Q: What does r2SCAN meta-GGA give for Ag3Sn with Pd on 9 of 18 Ag sites?
A: The volume change on forming from the elements is -9.05 %, the heat of formation is -0.311 eV/atom and the energy above competing phases is 0.050 eV/atom.

Task: estimate the r2SCAN meta-GGA result for Pd-doped AuAl (Pd on 1/12 Au sites).
Answer: volume change on forming from the elements 2.79 %, heat of formation -0.4431 eV/atom and energy above competing phases 0.0057 eV/atom

Q: What does r2SCAN meta-GGA give for PtIn2(s)?
A: The volume change on forming from the elements is -3.24 %, the heat of formation is -176.1 kJ/mol, the energy above competing phases is -14.4 kJ/mol, the Young's modulus is 85.1 GPa, the bulk modulus is 108 GPa and the shear modulus is 31 GPa.

Task: estimate the r2SCAN meta-GGA result for Ag3Sn(s).
Answer: volume change on forming from the elements -5.20 %, heat of formation -5.16 kJ/mol and energy above competing phases -5.2 kJ/mol

Task: estimate the r2SCAN meta-GGA result for Zn-doped Co3Sn2 (Zn on 3/8 Sn sites) (remark: it fails the test of stability).
Answer: volume change on forming from the elements -6.11 %, heat of formation 0.0748 eV/atom and energy above competing phases 0.093 eV/atom

Task: estimate the r2SCAN meta-GGA result for Ga-doped Cu3Sn (Ga on 4/10 Sn sites).
Answer: volume change on forming from the elements -9.17 %, heat of formation -0.0389 eV/atom and energy above competing phases 0.015 eV/atom

Q: What does r2SCAN meta-GGA give for Au-doped Ni3Sn2 (Au on 4/12 Ni sites)?
A: The volume change on forming from the elements is -10.86 %, the heat of formation is -0.2010 eV/atom and the energy above competing phases is 0.0277 eV/atom.

Q: What does r2SCAN meta-GGA give for Pb-doped AgIn (Pb on 5/10 In sites) (remark: it fails the test of stability)?
A: The volume change on forming from the elements is -0.09 %, the heat of formation is 0.0588 eV/atom and the energy above competing phases is 0.1002 eV/atom.

Q: What does r2SCAN meta-GGA give for the AuSn2-based alloy with site fractions of 1/8 Ag on the Au sublattice and 8/16 Pb on the Sn sublattice?
A: The volume change on forming from the elements is 3.71 %, the heat of formation is -0.0777 eV/atom and the energy above competing phases is 0.040 eV/atom.

Task: estimate the r2SCAN meta-GGA result for the Cu3Al-based alloy with site fractions of 9/18 Ag on the Cu sublattice and 3/6 Zn on the Al sublattice (remark: it fails the test of stability).
Answer: volume change on forming from the elements -1.61 %, heat of formation -0.0393 eV/atom and energy above competing phases 0.081 eV/atom

Task: estimate the r2SCAN meta-GGA result for Pt-doped AuAl (Pt on 4/12 Au sites).
Answer: volume change on forming from the elements 2.00 %, heat of formation -0.632 eV/atom and energy above competing phases 0.033 eV/atom

Q: What does r2SCAN meta-GGA give for NiAl with Cu on 2 of 10 Ni sites and Sn on 1 of 10 Al sites (remark: it fails the test of stability)?
A: The volume change on forming from the elements is -11.3 %, the heat of formation is -0.520 eV/atom and the energy above competing phases is 0.057 eV/atom.

Q: What does r2SCAN meta-GGA give for Fe-doped Ni3Ga7 (Fe on 2/6 Ni sites) (remark: it fails the test of stability)?
A: The volume change on forming from the elements is -10.44 %, the heat of formation is -0.1643 eV/atom and the energy above competing phases is 0.0906 eV/atom.

Task: estimate the r2SCAN meta-GGA result for the Ni3Ga7-based alloy with site fractions of 1/6 Co on the Ni sublattice and 7/14 Sn on the Ga sublattice (remark: it fails the test of stability).
Answer: volume change on forming from the elements -12.11 %, heat of formation -0.1459 eV/atom and energy above competing phases 0.1147 eV/atom

Q: What does r2SCAN meta-GGA give for NiIn with Zn on 6 of 12 Ni sites and Bi on 1 of 12 In sites (remark: it fails the test of stability)?
A: The volume change on forming from the elements is -3.78 %, the heat of formation is -0.0923 eV/atom and the energy above competing phases is 0.080 eV/atom.

Task: estimate the r2SCAN meta-GGA result for Co2Al9 with Ni on 1 of 4 Co sites and Pb on 4 of 18 Al sites (remark: it fails the test of stability).
Answer: volume change on forming from the elements 1.31 %, heat of formation -0.0838 eV/atom and energy above competing phases 0.2027 eV/atom

Q: What does r2SCAN meta-GGA give for CuGa2(s)?
A: The volume change on forming from the elements is -8.57 %, the heat of formation is -22.68 kJ/mol and the energy above competing phases is -6.3 kJ/mol.

Task: estimate the r2SCAN meta-GGA result for CoGa.
Answer: volume change on forming from the elements -22.3 %, heat of formation -35.4 kJ/mol, energy above competing phases -10.4 kJ/mol, Young's modulus 153 GPa, bulk modulus 185 GPa and shear modulus 56 GPa

Task: estimate the r2SCAN meta-GGA result for the Au4Al-based alloy with site fractions of 3/16 Fe on the Au sublattice and 1/4 Sn on the Al sublattice (remark: it fails the test of stability).
Answer: volume change on forming from the elements -0.384 %, heat of formation -0.118 eV/atom and energy above competing phases 0.060 eV/atom

Q: What does r2SCAN meta-GGA give for Cu3Sn?
A: The volume change on forming from the elements is -9.40 %, the heat of formation is -0.744 kJ/mol and the energy above competing phases is 9.2 kJ/mol.

Q: What does r2SCAN meta-GGA give for Ni-doped Cu6Sn5 (Ni on 5/12 Cu sites)?
A: The volume change on forming from the elements is -9.07 %, the heat of formation is -0.166 eV/atom and the energy above competing phases is -0.018 eV/atom.

Q: What does r2SCAN meta-GGA give for Ag-doped Cu5Zn8 (Ag on 5/10 Cu sites)?
A: The volume change on forming from the elements is -2.21 %, the heat of formation is -0.0760 eV/atom and the energy above competing phases is 0.0039 eV/atom.

Q: What does r2SCAN meta-GGA give for Fe-doped Ag3Sn (Fe on 4/18 Ag sites) (remark: it fails the test of stability)?
A: The volume change on forming from the elements is -4.99 %, the heat of formation is 0.0990 eV/atom and the energy above competing phases is 0.11 eV/atom.

Q: What does r2SCAN meta-GGA give for Fe3Ga(s)?
A: The volume change on forming from the elements is -11.4 %, the heat of formation is -48.8 kJ/mol, the energy above competing phases is -28.8 kJ/mol, the Young's modulus is 162 GPa, the bulk modulus is 173 GPa and the shear modulus is 60 GPa.

Q: What does r2SCAN meta-GGA give for Cu-doped NiBi3 (Cu on 3/8 Ni sites) (remark: it fails the test of stability)?
A: The volume change on forming from the elements is -7.47 %, the heat of formation is 0.0729 eV/atom and the energy above competing phases is 0.073 eV/atom.

Q: What does r2SCAN meta-GGA give for Zn-doped PtGa2 (Zn on 3/14 Ga sites)?
A: The volume change on forming from the elements is 0.749 %, the heat of formation is -0.596 eV/atom and the energy above competing phases is 0.0044 eV/atom.

Q: What does r2SCAN meta-GGA give for NiAl3 with Sb on 12 of 24 Al sites (remark: it fails the test of stability)?
A: The volume change on forming from the elements is -5.91 %, the heat of formation is -0.0768 eV/atom and the energy above competing phases is 0.33 eV/atom.

Q: What does r2SCAN meta-GGA give for the AgIn-based alloy with site fractions of 3/10 Cu on the Ag sublattice and 3/10 Sn on the In sublattice (remark: it fails the test of stability)?
A: The volume change on forming from the elements is -2.26 %, the heat of formation is 0.0199 eV/atom and the energy above competing phases is 0.070 eV/atom.

Q: What does r2SCAN meta-GGA give for Pb-doped Au7In3 (Pb on 7/18 In sites) (remark: it fails the test of stability)?
A: The volume change on forming from the elements is -1.41 %, the heat of formation is -0.109 eV/atom and the energy above competing phases is 0.017 eV/atom.

Q: What does r2SCAN meta-GGA give for the Pd2Sn-based alloy with site fractions of 2/16 Ni on the Pd sublattice and 4/8 Sb on the Sn sublattice?
A: The volume change on forming from the elements is -13.8 %, the heat of formation is -0.442 eV/atom and the energy above competing phases is 0.042 eV/atom.

Q: What does r2SCAN meta-GGA give for Fe-doped Au2Al (Fe on 3/16 Au sites)?
A: The volume change on forming from the elements is -3.06 %, the heat of formation is -0.2520 eV/atom and the energy above competing phases is 0.0480 eV/atom.

Task: estimate the r2SCAN meta-GGA result for the Ag3Sn-based alloy with site fractions of 4/18 Cu on the Ag sublattice and 1/6 Pb on the Sn sublattice (remark: it fails the test of stability).
Answer: volume change on forming from the elements -5.34 %, heat of formation 0.0433 eV/atom and energy above competing phases 0.063 eV/atom